Calculations on triclinic Cu<sub>2</sub>ZnSiSSe<sub>3</sub> (P1) with PBEsol yield a directionally averaged hole effective mass (harmonic mean) of 0.336 m_e.
Calculations on C5H9Cl4Hg2NO2 (P1) with r2SCAN+D3(BJ) (remark: doubtful) yield a directionally averaged hole effective mass (harmonic mean) of 6.623 m_e.
With PBEsol, we obtain for tetragonal MgCd<sub>2</sub>HgS<sub>4</sub> (I-42m) a directionally averaged hole effective mass (harmonic mean) of 0.403 m_e, a G<sub>Hill</sub> of 17.05 GPa, an E<sub>VRH</sub> of 46.73 GPa, an elastic tensor component C<sub>11</sub> of 72.18 GPa and an elastic tensor component C<sub>12</sub> of 53.65 GPa.
Calculations on trigonal GeAlSbSe (P3m1) with r2SCAN+D3(BJ) (remark: doubtful) yield a directionally averaged hole effective mass (harmonic mean) of 0.281 m_e.